Within DD-r2SCANH, a neutral interstitial hydrogen atom in Rb2P3 (space group Fmmm) (30-atom simulation cell) is found to have a theoretical largest gap near E_F of 1.471 eV, a theoretical E_LUMO − E_HOMO of 1.471 eV, a total spin moment m_s of the cell of 1 μB and a maximum atom-resolved spin moment of 0.150 μB. A neutral vacancy on the sulfur sublattice (3-fold site) in Tl2Cu2ZrS4 (space group C2/m) (27-atom simulation cell) was studied in vdW-DF3-opt1, where its theoretical largest gap near E_F equals 0.417 eV and its theoretical E_LUMO − E_HOMO equals 0.417 eV. Within HSE06, baddeleyite titania is found to have a theoretical largest gap near E_F of 3.838 eV and a theoretical E_LUMO − E_HOMO of 3.838 eV. In the lab, TiO2 (phase not stated) shows a band gap of 3.0 eV (bulk). Within LDA, Ba4Sr2O5N (space group C2/c) (far configuration) is found to have a theoretical largest gap near E_F of 0.926 eV and a theoretical E_LUMO − E_HOMO of 0.164 eV. A neutral vacancy on the scandium sublattice in ScGa2AlN4 (space group P-4m2) (32-atom simulation cell) was studied in AM05 (remark: doubtful: the moment doesn't fit the electron count, so bands are partly filled on this k-mesh), where its theoretical largest gap near E_F equals 1.657 eV and its theoretical E_LUMO − E_HOMO equals 0.000 eV. Within r²SCAN, a neutral tellurium-on-mercury antisite defect in CsNaHgTe2 (space group I-4m2) (45-atom simulation cell) is found to have a theoretical largest gap near E_F of 0.796 eV and a theoretical E_LUMO − E_HOMO of 0.796 eV. Within evGW0@r2SCAN, Cd2HgS2Te (space group I-4m2) is found to have a theoretical largest gap near E_F of 0.735 eV and a theoretical E_LUMO − E_HOMO of 0.735 eV. Substitutional nitrogen on the oxygen site in LaZrSbO6 (space group P312) (dopant: N, 16.7%) was studied in PBEsol (remark: doubtful), where its theoretical largest gap near E_F equals 1.739 eV. Within HSE06+D3(BJ), CrTe2I (space group C2/m) is found to have a theoretical largest gap near E_F of 0.558 eV, a theoretical E_LUMO − E_HOMO of 0.558 eV and a maximum atom-resolved spin moment of 3.391 μB. Within HSE06, substitutional platinum on the copper site in CsCu3O2 (space group P-3m1) (dopant: Pt, 16.7%) (remark: doubtful: a missing or small moment may come from starting with too little spin, or none) is found to have a theoretical largest gap near E_F of 1.492 eV and a theoretical E_LUMO − E_HOMO of 0.000 eV. Within SCAN0, a neutral Te vacancy (7-fold site) in K6MnTe4 (space group P63mc) (44-atom cell) (remark: doubtful) is found to have a theoretical largest gap near E_F of 1.546 eV. Within r²SCAN, CsCrTe2 (space group R-3m) is found to have a theoretical largest gap near E_F of 0.649 eV and a theoretical E_LUMO − E_HOMO of 0.649 eV.